[r2SCAN+rVV10] KPt2Se3 (space group R-3m): shear modulus = 17.4 GPa, Young's modulus = 44.9 GPa, Poisson ratio = 0.29, density = 7.41 g/cm³, hydrostatic bulk modulus = 30.7 GPa, universal anisotropy index = 1.6
[HSE06] Au4Li (space group I4/mmm): formation energy = -0.2 eV/atom
[r2SCAN] ZnZrPbO5 (space group P-1): mean electron effective mass = 0.38 m_e
[r2SCAN+rVV10] R3c BiAlO3(11-20) on I-42d CuGaS2(110): shortest distance across = 1.84 Å